{"formula": "AsRu6Ta6Te23", "sg": "Cm", "case": "(100) slab", "xc": "RPBE", "RPBE-calculated adsorption energy E_ads for CO [eV]": -0.01}